First-principles data

SrPtRuO6 (P312, trigonal)
functional: r2SCAN meta-GGA
mean Bader charge on strontium atoms: 1.71 e
mean Bader charge on platinum atoms: 1.77 e
mean Bader charge on ruthenium atoms: 2.17 e
mean Bader charge on oxygen atoms: -0.94 e

NaRa2PuO6 (Fm-3m, cubic)
functional: r2SCAN meta-GGA
average volume per atom: 16.2 Å³/atom

ordered chalcopyrite ZnSnP2, under uniaxial strain of -1.5% in the [110] direction
functional: r2SCAN meta-GGA
mean transverse normal strain: 0.354 %

Mg2MnN3 (Cmc2_1, orthorhombic)
functional: r2SCAN meta-GGA
shear modulus of elasticity: 41.5 GPa
E: 111 GPa
Poisson's coefficient ν: 0.34
density: 3.45 g cm⁻³
bulk modulus: 82.3 GPa
universal elastic anisotropy index: 9.3